triclinic Ba2Au2Na2TeSe3 in P1, No. 1 was studied in PET-OMat-S (machine-learned potential), where its Voigt–Reuss–Hill shear modulus equals 9.71 GPa, its Young's modulus (Voigt–Reuss–Hill average) equals 25.89 GPa, its largest normal-mode wavenumber at the simulation cell's Brillouin-zone center equals 223.5 1/cm, its mixing energy relative to NaAuBaSe2 and NaAuBaTe2 in the P2/c structure equals 5.062 meV/atom, its νH equals 0.333 and its vL (polycrystal) equals 2.647 km s⁻¹. Within MACE-MPA-0 (machine-learned potential), orthorhombic Pt2MoW in Pmm2, No. 25 is found to have a Voigt–Reuss–Hill shear modulus of 135.9 GPa, a Young's modulus (Voigt–Reuss–Hill average) of 355.7 GPa, a νH of 0.309, a vL (polycrystal) of 5.199 km s⁻¹, a transverse elastic wave velocity in the polycrystal of 2.733 km s⁻¹ and a Debye temperature ΘD from the average sound velocity of 366.6 K. Within MACE-MPA-0 (machine-learned potential), tetragonal AgCu3Cl4 in I-42m, No. 121 is found to have a Voigt–Reuss–Hill shear modulus of 6.84 GPa, a Young's modulus (Voigt–Reuss–Hill average) of 19.34 GPa, a second-order elastic constant C11 of 46.06 GPa, a second-order elastic constant C12 of 34.97 GPa, a second-order elastic constant C13 of 33.94 GPa and a second-order elastic constant C33 of 42.07 GPa. Within SevenNet-0 (machine-learned potential), rhombohedral GaSc3Ca2B4O14 in R3, No. 146 is found to have a Voigt–Reuss–Hill shear modulus of 21.24 GPa, a Young's modulus (Voigt–Reuss–Hill average) of 58.66 GPa, a second-order elastic constant C11 of 135.6 GPa, a second-order elastic constant C12 of 65.34 GPa, a second-order elastic constant C13 of 58.49 GPa and a second-order elastic constant C33 of 107.8 GPa. Within PET-MAD-S 1.6+D3(BJ) (machine-learned potential), orthorhombic ZnCd2MgO4 in Pmm2, No. 25 is found to have a Voigt–Reuss–Hill shear modulus of 25.87 GPa, a Young's modulus (Voigt–Reuss–Hill average) of 72.51 GPa, a νH of 0.401, a vL (polycrystal) of 5.232 km s⁻¹, a transverse elastic wave velocity in the polycrystal of 2.124 km s⁻¹ and a Debye temperature ΘD from the average sound velocity of 299.2 K. orthorhombic Hg2Cd2SeTe3 in Ima2, No. 46 was studied in Stillinger-Weber (force field), where its Voigt–Reuss–Hill shear modulus equals 18.18 GPa, its Young's modulus (Voigt–Reuss–Hill average) equals 48.01 GPa, its largest normal-mode wavenumber at the simulation cell's Brillouin-zone center equals 215.2 1/cm, its ΔE vs. Amm2 order equals 9.774 meV/atom, its νH equals 0.320 and its vL (polycrystal) equals 3.139 km s⁻¹. Ca4NiO6 in R-3c was studied in GGA-PBEsol, where its Voigt–Reuss–Hill shear modulus equals 67.65 GPa, its Young's modulus (Voigt–Reuss–Hill average) equals 171.4 GPa, its second-order elastic constant C11 equals 202.2 GPa, its second-order elastic constant C12 equals 81.41 GPa and its second-order elastic constant C13 equals 70.86 GPa. tetragonal In5PtZr in P4/mmm, No. 123 was studied in PET-MAD-S 1.6 (machine-learned potential), where its Voigt–Reuss–Hill shear modulus equals 22.34 GPa, its Young's modulus (Voigt–Reuss–Hill average) equals 61.14 GPa, its second-order elastic constant C11 equals 116.0 GPa, its second-order elastic constant C12 equals 49.54 GPa, its second-order elastic constant C13 equals 65.07 GPa and its second-order elastic constant C33 equals 106.5 GPa. Within MACE-MPA-0 (machine-learned potential), orthorhombic Pt2SrBaO6 in Amm2, No. 38 is found to have a Voigt–Reuss–Hill shear modulus of 51.19 GPa, a Young's modulus (Voigt–Reuss–Hill average) of 134.8 GPa, a νH of 0.317, a vL (polycrystal) of 4.689 km s⁻¹, a transverse elastic wave velocity in the polycrystal of 2.427 km s⁻¹ and a Debye temperature ΘD from the average sound velocity of 339.0 K. RuGa2 in I4/mmm was studied in r²SCAN, where its Voigt–Reuss–Hill shear modulus equals 106.2 GPa, its Young's modulus (Voigt–Reuss–Hill average) equals 266.5 GPa, its second-order elastic constant C11 equals 273.4 GPa, its second-order elastic constant C12 equals 141.5 GPa, its second-order elastic constant C13 equals 122.4 GPa and its second-order elastic constant C33 equals 312.7 GPa. cubic Fe4Si3Ge in Im-3m, No. 229 was studied in PET-OMat-S (machine-learned potential), where its Voigt–Reuss–Hill shear modulus equals 109.5 GPa, its Young's modulus (Voigt–Reuss–Hill average) equals 282.6 GPa, its largest normal-mode wavenumber at the simulation cell's Brillouin-zone center equals 366.3 1/cm, its mixing energy relative to FeSi and FeGe in the Pm-3m structure equals 29.26 meV/atom, its νH equals 0.290 and its vL (polycrystal) equals 7.133 km s⁻¹. monoclinic VLi3O4 in C2/m, No. 12 was studied in MACE-MPA-0+D3(BJ) (machine-learned potential), where its Voigt–Reuss–Hill shear modulus equals 76.30 GPa, its Young's modulus (Voigt–Reuss–Hill average) equals 187.3 GPa, its νH equals 0.228, its vL (polycrystal) equals 8.083 km s⁻¹, its transverse elastic wave velocity in the polycrystal equals 4.801 km s⁻¹ and its Debye temperature ΘD from the average sound velocity equals 775.1 K. rhombohedral Ga2In2S3Se in R3m, No. 160 was studied in SevenNet-0+D3(BJ) (machine-learned potential), where its Voigt–Reuss–Hill shear modulus equals 15.37 GPa, its Young's modulus (Voigt–Reuss–Hill average) equals 40.05 GPa, its second-order elastic constant C11 equals 82.02 GPa, its second-order elastic constant C12 equals 33.80 GPa, its second-order elastic constant C13 equals 11.69 GPa and its second-order elastic constant C33 equals 46.83 GPa. tetragonal Cd2SeTe in I-42d, No. 122 was studied in GGA-PBEsol, where its Voigt–Reuss–Hill shear modulus equals 14.67 GPa, its Young's modulus (Voigt–Reuss–Hill average) equals 39.82 GPa, its second-order elastic constant C11 equals 58.05 GPa, its second-order elastic constant C12 equals 40.70 GPa and its second-order elastic constant C13 equals 40.89 GPa. Within EAM (force field), monoclinic Cu4AgPt3 in P2/m, No. 10 is found to have a Voigt–Reuss–Hill shear modulus of 50.40 GPa, a Young's modulus (Voigt–Reuss–Hill average) of 137.2 GPa, a νH of 0.362, a vL (polycrystal) of 3.937 km s⁻¹, a transverse elastic wave velocity in the polycrystal of 1.833 km s⁻¹ and a Debye temperature ΘD from the average sound velocity of 260.6 K. Within PET-MAD-S 1.6 (machine-learned potential), cubic InAgYCa in F-43m, No. 216 is found to have a Voigt–Reuss–Hill shear modulus of 27.68 GPa, a Young's modulus (Voigt–Reuss–Hill average) of 70.42 GPa, a second-order elastic constant C11 of 72.89 GPa, a second-order elastic constant C12 of 40.88 GPa, a second-order elastic constant C44 of 39.93 GPa and a νH of 0.272. Within PET-OMAD-S (machine-learned potential), cubic Ru2AlSc in Fm-3m, No. 225 is found to have a Voigt–Reuss–Hill shear modulus of 67.58 GPa, a Young's modulus (Voigt–Reuss–Hill average) of 178.7 GPa, a largest normal-mode wavenumber at the simulation cell's Brillouin-zone center of 304.4 1/cm, a mixing energy relative to ScRu and AlRu in the Pm-3m structure of 21.94 meV/atom, a νH of 0.322 and a vL (polycrystal) of 5.727 km s⁻¹. rhombohedral LaNa2CsBr6 in R3, No. 146 was studied in PET-OMat-S (machine-learned potential), where its Voigt–Reuss–Hill shear modulus equals 4.70 GPa, its Young's modulus (Voigt–Reuss–Hill average) equals 12.40 GPa, its second-order elastic constant C11 equals 17.60 GPa, its second-order elastic constant C12 equals 9.22 GPa, its second-order elastic constant C13 equals 7.56 GPa and its second-order elastic constant C33 equals 18.02 GPa. Within SevenNet-0 (machine-learned potential), MnCo2Pt5 in Cmmm is found to have a Voigt–Reuss–Hill shear modulus of 49.27 GPa, a Young's modulus (Voigt–Reuss–Hill average) of 137.2 GPa, a νH of 0.392, a vL (polycrystal) of 4.107 km s⁻¹, a transverse elastic wave velocity in the polycrystal of 1.729 km s⁻¹ and a Debye temperature ΘD from the average sound velocity of 238.9 K. Within SevenNet-l3i5 (machine-learned potential), LiAlSn2O6 in R3 is found to have a Voigt–Reuss–Hill shear modulus of 79.61 GPa, a Young's modulus (Voigt–Reuss–Hill average) of 197.0 GPa, a second-order elastic constant C11 of 252.9 GPa, a second-order elastic constant C12 of 90.74 GPa, a second-order elastic constant C13 of 59.21 GPa and a second-order elastic constant C33 of 210.7 GPa. Within MACE-MPA-0 (machine-learned potential), hexagonal AlNiCuHf in P63mc, No. 186 is found to have a Voigt–Reuss–Hill shear modulus of 69.77 GPa, a Young's modulus (Voigt–Reuss–Hill average) of 180.1 GPa, a second-order elastic constant C11 of 236.3 GPa, a second-order elastic constant C12 of 98.09 GPa, a second-order elastic constant C13 of 89.94 GPa and a second-order elastic constant C33 of 261.5 GPa. Within MACE-MPA-0 (machine-learned potential), orthorhombic GaIn3Au2Ag10 in Pmmm, No. 47 is found to have a Voigt–Reuss–Hill shear modulus of 18.05 GPa, a Young's modulus (Voigt–Reuss–Hill average) of 50.23 GPa, a νH of 0.392, a vL (polycrystal) of 3.104 km s⁻¹, a transverse elastic wave velocity in the polycrystal of 1.311 km s⁻¹ and a Debye temperature ΘD from the average sound velocity of 166.4 K. CrMn2Fe in Fm-3m was studied in GGA-PBEsol (remark: doubtful: the cell is unstable against strain in DFT), where its Voigt–Reuss–Hill shear modulus equals 108.8 GPa, its Young's modulus (Voigt–Reuss–Hill average) equals 282.0 GPa, its second-order elastic constant C11 equals 315.9 GPa, its second-order elastic constant C12 equals 187.8 GPa, its second-order elastic constant C44 equals 155.0 GPa and its νH equals 0.296. Within PET-MAD-S 1.6+D3(BJ) (machine-learned potential), AlSCl in P3m1 is found to have a Voigt–Reuss–Hill shear modulus of 16.21 GPa, a Young's modulus (Voigt–Reuss–Hill average) of 41.32 GPa, a second-order elastic constant C11 of 90.52 GPa, a second-order elastic constant C12 of 30.36 GPa, a second-order elastic constant C13 of 6.03 GPa and a second-order elastic constant C33 of 40.43 GPa. trigonal Sn2PtAuPd in P3m1, No. 156 was studied in PET-OMat-S (machine-learned potential), where its Voigt–Reuss–Hill shear modulus equals 12.81 GPa, its Young's modulus (Voigt–Reuss–Hill average) equals 36.97 GPa, its second-order elastic constant C11 equals 136.1 GPa, its second-order elastic constant C12 equals 103.5 GPa, its second-order elastic constant C13 equals 81.50 GPa and its second-order elastic constant C33 equals 175.9 GPa. Within GGA-PBEsol, triclinic BaB2ZrS3O3 in P1, No. 1 is found to have a Voigt–Reuss–Hill shear modulus of 27.44 GPa, a Young's modulus (Voigt–Reuss–Hill average) of 70.93 GPa, a νH of 0.292, a vL (polycrystal) of 4.974 km s⁻¹ and a transverse elastic wave velocity in the polycrystal of 2.695 km s⁻¹. tetragonal CdAs2 in I4122, No. 98 (P = 3 GPa) was studied in GGA-PBEsol, where its Voigt–Reuss–Hill shear modulus equals 18.68 GPa, its Young's modulus (Voigt–Reuss–Hill average) equals 50.75 GPa, its second-order elastic constant C11 equals 61.18 GPa, its second-order elastic constant C12 equals 54.62 GPa and its second-order elastic constant C13 equals 53.10 GPa. TlInTeS4 in I-4 was studied in GGA-PBEsol, where its Voigt–Reuss–Hill shear modulus equals 12.25 GPa, its Young's modulus (Voigt–Reuss–Hill average) equals 30.11 GPa, its largest normal-mode wavenumber at the simulation cell's Brillouin-zone center equals 330.5 1/cm, its mixing energy relative to In2TeS4 and Tl2TeS4 in the I4/m structure equals 1.220 meV/atom, its νH equals 0.229 and its vL (polycrystal) equals 2.576 km s⁻¹. Within MEAM (force field), orthorhombic Fe3Mn in Pmmn, No. 59 is found to have a Voigt–Reuss–Hill shear modulus of 43.79 GPa, a Young's modulus (Voigt–Reuss–Hill average) of 120.0 GPa, a νH of 0.370, a vL (polycrystal) of 5.229 km s⁻¹, a transverse elastic wave velocity in the polycrystal of 2.376 km s⁻¹ and a Debye temperature ΘD from the average sound velocity of 349.2 K. Within MACE-MPA-0 (machine-learned potential), rhombohedral Hg2Cd3S4Se in R3m, No. 160 is found to have a Voigt–Reuss–Hill shear modulus of 14.24 GPa, a Young's modulus (Voigt–Reuss–Hill average) of 38.80 GPa, a second-order elastic constant C11 of 72.16 GPa, a second-order elastic constant C12 of 37.15 GPa, a second-order elastic constant C13 of 31.57 GPa and a second-order elastic constant C33 of 77.64 GPa. Within r²SCAN, Nb3Cr2Mo4 in P-3m1 (on the lattice of Nb3W2Mo4) is found to have a Voigt–Reuss–Hill shear modulus of 73.55 GPa, a Young's modulus (Voigt–Reuss–Hill average) of 194.2 GPa, a second-order elastic constant C11 of 274.1 GPa, a second-order elastic constant C12 of 120.2 GPa, a second-order elastic constant C13 of 147.0 GPa and a second-order elastic constant C33 of 245.0 GPa. rhombohedral Zr2SrBaO6 in R3, No. 146 was studied in GGA-PBEsol, where its Voigt–Reuss–Hill shear modulus equals 46.81 GPa, its Young's modulus (Voigt–Reuss–Hill average) equals 123.7 GPa, its largest normal-mode wavenumber at the simulation cell's Brillouin-zone center equals 652.2 1/cm, its mixing energy relative to SrZrO3 and BaZrO3 in the R-3 structure equals 0.543 meV/atom, its νH equals 0.321 and its vL (polycrystal) equals 5.704 km s⁻¹.